2H-SnS2 [P-3m1], sheet, 2 layers / PET-OMat-S+D3(BJ) (machine-learned potential) / cleavage energy 0.3 J/m2
CdIn2SnAs4 [I-42m] / PBEsol / lowest zone-center optical phonon frequency (negative if imaginary) 44.51 cm-1 / orientation-averaged phonon thermal conductivity at 300 K 11.67 W/mK / lattice thermal conductivity κ<sub>⊥</sub> (normal to c) at 300 K 11.66 W/mK / c-axis phonon thermal conductivity κ<sub>ph</sub> at T = 300 K 11.69 W/mK / mean κ<sub>lat</sub> of the monoisotopic crystal at T = 300 K 11.82 W/mK
CdPt<sub>3</sub> [Pm-3m] / r2SCAN / lowest zone-center optical phonon frequency (negative if imaginary) 110.9 cm-1 / electron-phonon coupling parameter 0.472 / electronic mean free path ℓ at 300 K 6.615 nm
BiInTe2 [R-3m] / r²SCAN+rVV10 / volume per atom 33 Å^3/atom
Hg2Zn2SeTe3 [P-4m2] / r2SCAN (remark: doubtful: the gap is so narrow that the bands may be inverted) / electron effective mass 0.03 m_e
Cu<sub>2</sub>AuSiS<sub>4</sub> [I-42m] / HSE06 (remark: doubtful: it includes the strain energy of another functional's geometry) / enthalpy of formation -0.4 eV/atom
Ag2InGaSe4 [I-42m] / r2SCAN / enthalpy of formation -0.5 eV/atom
Ag2CdGeTe4 [I-4], holes / r²SCAN + spin-orbit coupling (remark: The undoped crystal's own electrons and holes change the coefficient by 10 μV/K or more up to 10¹⁸ per cm³ at 300 K, up to 10¹⁹ at 600 K and up to 10²⁰ at 900 K, and the second set's often at heavier doping and lower temperature too. Those values, of which some even have their sign reversed, hang on the gap, and on giving electrons and holes the same relaxation time. r2SCAN usually makes a gap too narrow. HSE06 gives these bands a gap of 0.61 eV) / Seebeck coefficient S at T = 900 K and doping concentration 1e+18 cm⁻³ -48 uV/K / Seebeck coefficient S at T = 900 K and doping concentration 1e+19 cm⁻³ 84 uV/K / Seebeck coefficient S at T = 900 K and doping concentration 1e+20 cm⁻³ 222 uV/K / Seebeck coefficient S at T = 900 K and doping concentration 1e+21 cm⁻³ 93 uV/K